r²SCAN+rVV10 predicts that Ga₂Se₂Te₂Zn (#5) has an average atomic basin volume of zinc from Bader analysis of 16.0 Å³, an average atomic basin volume of gallium from Bader analysis of 16.2 Å³, an average atomic basin volume of tellurium from Bader analysis of 38.0 Å³ and an average atomic basin volume of selenium from Bader analysis of 32.3 Å³. r2SCAN meta-GGA gives F₂O₂PdRaSr (#107) an average atomic basin volume of radium from Bader analysis of 26.0 Å³, an average atomic basin volume of strontium from Bader analysis of 16.1 Å³, an average atomic basin volume of palladium from Bader analysis of 19.3 Å³, an average atomic basin volume of oxygen from Bader analysis of 12.6 Å³ and an average atomic basin volume of fluorine from Bader analysis of 15.2 Å³. r2SCAN meta-GGA predicts that Cu₄LaZn (#216) has an average atomic basin volume of lanthanum from Bader analysis of 19.6 Å³, an average atomic basin volume of copper from Bader analysis of 14.4 Å³ and an average atomic basin volume of zinc from Bader analysis of 16.7 Å³. r2SCAN meta-GGA gives LaPd4Si12 (Im-3) an average atomic basin volume of lanthanum from Bader analysis of 21.2 Å³, an average atomic basin volume of palladium from Bader analysis of 19.9 Å³ and an average atomic basin volume of silicon from Bader analysis of 16.1 Å³. r2SCAN meta-GGA gives AlLa₂Ru₃ (#194) an average atomic basin volume of lanthanum from Bader analysis of 20.1 Å³, an average atomic basin volume of ruthenium from Bader analysis of 21.5 Å³ and an average atomic basin volume of aluminum from Bader analysis of 10.8 Å³. r²SCAN+rVV10 gives Ag2TaF8 (C2/m) an average atomic basin volume of silver from Bader analysis of 16.9 Å³, an average atomic basin volume of tantalum from Bader analysis of 8.6 Å³ and an average atomic basin volume of fluorine from Bader analysis of 14.4 Å³. r2SCAN meta-GGA gives Ca2AuSn (Fm-3m) an average atomic basin volume of calcium from Bader analysis of 14.4 Å³, an average atomic basin volume of gold from Bader analysis of 34.9 Å³ and an average atomic basin volume of tin from Bader analysis of 39.7 Å³. r2SCAN meta-GGA gives Sn₃Y₂ (#2) an average atomic basin volume of yttrium from Bader analysis of 17.8 Å³ and an average atomic basin volume of tin from Bader analysis of 32.4 Å³. r2SCAN meta-GGA gives AuCu₂Ga (#119) an average atomic basin volume of copper from Bader analysis of 11.8 Å³, an average atomic basin volume of gold from Bader analysis of 19.0 Å³ and an average atomic basin volume of gallium from Bader analysis of 12.7 Å³. r2SCAN meta-GGA predicts that FrIrO3 (P63/mmc) has an average atomic basin volume of francium from Bader analysis of 38.7 Å³, an average atomic basin volume of iridium from Bader analysis of 11.7 Å³ and an average atomic basin volume of oxygen from Bader analysis of 14.8 Å³. r2SCAN meta-GGA predicts that Cu₄KSe₃ (#123) has an average atomic basin volume of potassium from Bader analysis of 20.8 Å³, an average atomic basin volume of copper from Bader analysis of 13.6 Å³ and an average atomic basin volume of selenium from Bader analysis of 26.8 Å³. r2SCAN meta-GGA gives Ca₂O₆RuSb (#14) an average atomic basin volume of calcium from Bader analysis of 11.2 Å³, an average atomic basin volume of ruthenium from Bader analysis of 12.1 Å³, an average atomic basin volume of antimony from Bader analysis of 9.0 Å³ and an average atomic basin volume of oxygen from Bader analysis of 12.5 Å³. r²SCAN+rVV10 predicts that SrGdAuTe3 (Cmcm) has an average atomic basin volume of strontium from Bader analysis of 20.4 Å³, an average atomic basin volume of gadolinium from Bader analysis of 18.4 Å³, an average atomic basin volume of gold from Bader analysis of 25.9 Å³ and an average atomic basin volume of tellurium from Bader analysis of 39.3 Å³. r2SCAN meta-GGA predicts that In₅Rh₆Ta (#65) has an average atomic basin volume of tantalum from Bader analysis of 13.1 Å³, an average atomic basin volume of rhodium from Bader analysis of 18.0 Å³ and an average atomic basin volume of indium from Bader analysis of 15.1 Å³. r2SCAN meta-GGA gives Mn3Se4 (P-1) an average atomic basin volume of manganese from Bader analysis of 11.9 Å³ and an average atomic basin volume of selenium from Bader analysis of 28.2 Å³. r2SCAN meta-GGA predicts that Br₃CEu₂LiN₂ (#227) has an average atomic basin volume of lithium from Bader analysis of 4.0 Å³, an average atomic basin volume of europium from Bader analysis of 20.0 Å³, an average atomic basin volume of carbon from Bader analysis of 6.3 Å³, an average atomic basin volume of nitrogen from Bader analysis of 15.6 Å³ and an average atomic basin volume of bromine from Bader analysis of 36.3 Å³.